Calculated properties

Ga5Ni6 in #12 by r2SCAN => bulk resistivity times mean free path along the axis where the product is largest 19.8 ×10⁻¹⁶ Ω m²
MgZn3S2Se2 in Fmm2 by r2SCAN => frequency of the lowest Γ-point optical mode (negative values denote imaginary frequencies) 82.43 1/cm, Tr(κL)/3 at 300 K 13.14 W/m·K, isotropic average of the lattice thermal conductivity tensor at 300 K in the absence of isotopic disorder 13.75 W/m·K
melilite-type Ba2MnO7Si2 by r2SCAN+U => average vibrational frequency of the barium atoms 102 1/cm, average vibrational frequency of the manganese atoms 202 1/cm, average vibrational frequency of the silicon atoms 581 1/cm, average vibrational frequency of the oxygen atoms 459 1/cm
AmBr6CuFr2 in #225 by r2SCAN+rVV10 => on-site magnetic moment m_Cu -0.20 μ_B, on-site magnetic moment m_Am 6.07 μ_B, on-site magnetic moment m_Br -0.03 μ_B
O15P5Sn2 in #7 by r2SCAN => Sn 5s PDOS per atom integrated over occupied states 1.5, centroid of the occupied Sn 5s PDOS (E_VBM = 0) -4.08 eV, Sn 5p PDOS per atom integrated over occupied states 1.0, centroid of the occupied Sn 5p PDOS (E_VBM = 0) -5.33 eV, P 3p PDOS per atom integrated over occupied states 1.0, centroid of the occupied P 3p PDOS (E_VBM = 0) -7.14 eV
B2MnO6Sr in #148, temperature: 600 K by r2SCAN+U => intragrain lattice thermal conductivity along a for a grain size of 100 nm 4.4 W/m·K, lattice thermal conductivity along the b axis within a single 100 nm grain 4.4 W/m·K, grain-interior phonon thermal conductivity parallel to c at 100 nm grain size 2.0 W/m·K
Au2GaHf in #139 by r2SCAN => formation enthalpy -0.40 eV per atom
Ge2Ni7Zn6 in #227 by r2SCAN (remark: without LO-TO splitting) => top zone-centre optical mode 276 1/cm
Ba7F34Fe7 in #12 by r2SCAN+U => magnetization M 0.12 μB/atom
GeMoSi in #12 by OFR2 (remark: doubtful: it includes the strain energy of another functional's geometry) => formation enthalpy -0.26 eV per atom
BaBiBr6In in #163 by r2SCAN+rVV10 => formation enthalpy -1.31 eV per atom
Ca2MgP3Pt7 in #119 by r2SCAN => N(EF) with SOC 0.27 per eV per atom, atomization energy per atom with SOC 5.00 eV per atom
Li3P2Sc in #164, (01-11) surface plane by r2SCAN => surface formation energy 0.71 J/m²
LuO9Sc2Y3 in #156, with the lattice vectors of La3LuSc2O9 by DD-PBE0 => calculated bandgap energy 5.00 eV
MgCd2Hg2Se5 in I-4m2 by HISS => volume per atom 28.1 A^3/atom
Cu3O14P4Zn in #14 by r2SCAN => b-axis hole effective mass 50 m_0